Calculated properties

Calculations on Sr2BiBr [R-3m] with r2SCAN+rVV10 yield a unit cell volume (hexagonal axes, 12 atoms) of 443.5 Å³.
With DFT (r2SCAN), we obtain for Ga1 S6 Sc3 [Cmc2$_1$] a unit cell volume of 797.2 Å³ and a number of atoms in the cell of 40.
Calculations on RuCoIrNiSi8 [Pmm2] with PET-OMat-S (machine-learned potential) yield a unit cell volume (12 atoms) of 171.1 Å³.
With DFT (r2SCAN), we obtain for Sr4Bi3SbO14 [C2/m] a unit cell volume of 653.5 Å³ and a number of atoms in the cell of 44.
Calculations on Zr2Sn3O10 [C2/m] with DFT (r2SCAN) yield a unit cell volume (30 atoms) of 370.5 Å³ and a volume per atom of 12.35 Å³.
With DFT (r2SCAN), we obtain for FeRhIr2 [C2/m] a unit cell volume of 109.4 Å³, a number of formula units Z of 2 and a volume per atom of 13.68 Å³.
With optB88-vdW, we obtain for bcc elemental silicon [Im$\bar{3}$m] a unit cell volume (2 atoms) of 31.66 Å³.
With r2SCAN+rVV10, we obtain for AlSb3 [P63mc] a unit cell volume (24 atoms) of 941.5 Å³.
Calculations on C34H24Cl2O6 [P-1] with r2SCAN+rVV10 yield a unit cell volume of 641.5 Å³ and a number of atoms in the cell of 66.
Calculations on Fe2Co2Ni3Pt [Fmmm] with PET-OMat-S (machine-learned potential) yield a unit cell volume of 376.3 Å³ and a number of formula units Z of 4.
Calculations on In31 Os1 S32 Te16 [Cm] with r2SCAN+rVV10 yield a unit cell volume of 4912 Å³ and a number of formula units Z of 2.
Calculations on H2 Te1 Zr1 [R3m] with DFT (r2SCAN) yield a unit cell volume (hexagonal axes) of 170.9 Å³, a number of formula units Z of 3 and a volume per atom of 14.24 Å³.
With hybrid DFT (HSE06), we obtain for Hg4 Pb1 Te5 [I$\bar{4}$m2] a unit cell volume of 754.5 Å³ and a number of atoms in the cell of 20.
With vdW-DF2, we obtain for ZnPbP2 [I-42d] a unit cell volume of 429.9 Å³ and a number of formula units Z of 4.
With PET-MAD-S 1.6 (machine-learned potential), we obtain for Pb2ZrTiO6 [P4mm] a unit cell volume of 136.2 Å³, a number of atoms in the cell of 10 and a volume per atom of 13.62 Å³.
Calculations on Cr1 Ni8 V1 [P4/m] with MACE-MPA-0 (machine-learned potential) yield a unit cell volume of 111.4 Å³ and a number of formula units Z of 1.
Calculations on Te$_2$Cl (ditellurium chloride) [C2/m] with HSEsol yield a unit cell volume of 384.2 Å³ and a number of formula units Z of 4.
With DFT (PBEsol), we obtain for VTaO4 [I-4m2] a unit cell volume (12 atoms) of 144.9 Å³.
Calculations on tetragonal strontium hafnium oxide [I4/mcm] with MACE-MPA-0+D3(BJ) (machine-learned potential) yield a unit cell volume (20 atoms) of 274.0 Å³ and a volume per atom of 13.70 Å³.
With r2SCAN+rVV10, we obtain for F3 Ni5 O9 V2 [P1] a unit cell volume (19 atoms) of 203.3 Å³ and a volume per atom of 10.70 Å³.
With vdW-DF-cx, we obtain for rock-salt HfN [Fm-3m] a unit cell volume (Z = 4) of 92.30 Å³.
Calculations on Al1 N2 Sc1 [Pmmn] with DFT (PBEsol) yield a unit cell volume of 78.53 Å³, a number of formula units Z of 2 and a volume per atom of 9.816 Å³.
Calculations on CdC$_4$N$_2$H$_4$Cl$_2$ [C2/m] with DFT (PBEsol) yield a unit cell volume (26 atoms) of 337.7 Å³.
With AM05, we obtain for Al1 Au4 Zn2 [I4/mmm] (remark: doubtful: it relaxed to a cell whose proportions differ from the given one's by over 8%) a unit cell volume of 231.1 Å³ and a number of atoms in the cell of 14.
Calculations on Cu1 F6 Mo1 [R$\bar{3}$] with DFT (PBEsol) yield a unit cell volume (hexagonal axes) of 317.3 Å³ and a number of atoms in the cell of 24.
Calculations on La2 Ni1 Si3 [Pmm2] with SevenNet-l3i5 (machine-learned potential) yield a unit cell volume (Z = 1) of 125.9 Å³.
Calculations on F6 Mg1 Sn2 [Pmn2$_1$] with rev-vdW-DF2 yield a unit cell volume (18 atoms) of 281.2 Å³.
Calculations on W2Ta2S5Te3 [P3m1] with r2SCAN+D3(BJ) yield a unit cell volume of 255.9 Å³ and a number of formula units Z of 1.
Calculations on Bi1 Na1 Te2 [R$\bar{3}$m] with hybrid DFT (HSE06) yield a unit cell volume (hexagonal axes, Z = 3) of 393.9 Å³ and a volume per atom of 32.82 Å³.
With AM05, we obtain for Ta2W3Ti2 [R-3m] a unit cell volume (hexagonal axes, Z = 3) of 340.9 Å³.
With vdW-DF-C09, we obtain for Au1 In8 Pd1 [C222] a unit cell volume of 482.3 Å³, a number of formula units Z of 2 and a volume per atom of 24.11 Å³.
With DFT (r2SCAN), we obtain for SrAl3B [P4mm] a unit cell volume (Z = 12) of 1171 Å³ and a volume per atom of 19.52 Å³.